First-principles data

compound & symmetry & observed & method & result \\
\hline
CaTiO₃ (calcium titanate) & #148 & CaTiO3 (perovskite, Pnma): density 4.0439 g/cm³ (X-ray) & r2SCAN & energy above hull (E_hull) 49 meV per atom; E_coh 6.46 eV per atom; ρ 3.73 g/cm^3 \\
rubidium silver fluoride (RbAg₂F₃) & #59 & - & r2SCAN with spin–orbit coupling & energy separation of the spin-split valence bands 0.00 meV; linear-in-k valence-band spin-splitting parameter 0.00 eV Å; spin-orbit-induced spin splitting in the conduction band 0.00 meV; SOC-induced spin-splitting parameter α (conduction band) 0.00 eV Å \\